DD-RSH-CAM gives a Ga antisite on the S site in GaY3S6 (space group Cmc2_1, No. 36) (site 4a at 0 0.46 0.77) (remark: further charges may be stable) a charge-state transition level (3+/2+) referenced to the VBM of 1.73 eV, a charge-state transition level (3+/2+) under the CBM of 1.81 eV, a charge-state transition level (2+/+) referenced to the VBM of 1.87 eV, a charge-state transition level (2+/+) under the CBM of 1.67 eV, a charge-state transition level (+/0) referenced to the VBM of 2.42 eV and a charge-state transition level (+/0) under the CBM of 1.12 eV.
r²SCAN + SOC gives p-type transport in InZnAgTe3 (space group Cm, No. 8) (remark: The undoped crystal's own electrons and holes change the coefficient by 10 μV/K or more up to 10¹⁸ per cm³ at 600 K and up to 10¹⁹ at 900 K, and the second set's often at heavier doping and lower temperature too. Those values hang on the gap, and on giving electrons and holes the same relaxation time. r2SCAN usually makes a gap too narrow. HSE06 gives these bands a gap of 0.87 eV) a thermoelectric power (TEP) at 900 K with doping of 1e+18 per cubic centimetre of 1 uV/K, a thermoelectric power (TEP) at 900 K with doping of 1e+19 per cubic centimetre of 386 uV/K, a thermoelectric power (TEP) at 900 K with doping of 1e+20 per cubic centimetre of 230 uV/K and a thermoelectric power (TEP) at 900 K with doping of 1e+21 per cubic centimetre of 77 uV/K.
r2SCAN gives Na4ZnTeO6 (space group C2) a m_n* at 5° to the bc-plane normal of 0.40 m₀, a b-axis electron effective mass of 0.41 m₀ and an effective mass m_n* for electrons 5° away from the c axis of 0.44 m₀.
r2SCAN gives Ag4SiGeS6 (space group P1, No. 1) (-2% uniaxial strain along [100]) a computed E_g of 1.3 eV.
r2SCAN predicts that Zn3Ni2Zr (space group P6/mmm, No. 191) has a cell volume per atom of 14 Å³ per atom.
r2SCAN gives Ga2Y2Sc3N7 (space group R3m, No. 160) (+2.4% biaxial strain in the (0001) plane) a cell volume per atom of 12 Å³ per atom.
r²SCAN+rVV10 with HSE06 band edges gives Fd-3m ZnGa2O4(100) on Fm-3m MgS(100) a hole barrier from ZnGa2O4 into MgS of -2.00 eV and an electron barrier from MgS into ZnGa2O4 of -1.41 eV.
r2SCAN gives Ti2Fe2CoPtAl2 (space group P-4m2) a mean Bader atomic volume of titanium of 9.2 Å^3, a mean Bader atomic volume of iron of 15.6 Å^3, a mean Bader atomic volume of cobalt of 17.4 Å^3, a mean Bader atomic volume of platinum of 24.3 Å^3 and a mean Bader atomic volume of aluminum of 6.5 Å^3.
r2SCAN predicts that ordered Ta1.5Nb0.5Co (space group Fmm2, No. 42) has a formation energy per atom of -0.2 eV per atom.
r²SCAN+rVV10 predicts that Ag2Sc2NpSe6 (space group C2/m) has a 4p-projected electron count per Se site in the occupied bands of 4.7 and a normalized first moment of the occupied Se 4p projected density of states about the VBM of -2.39 eV.
r²SCAN, from the Fermi surface predicts that yttrium palladium borocarbide (space group I4/mmm, No. 139) has an average plasma frequency of 4.96 eV.
r²SCAN+U gives PbLaCoSbO6 (space group Pc) a cell volume per atom of 13 Å³ per atom.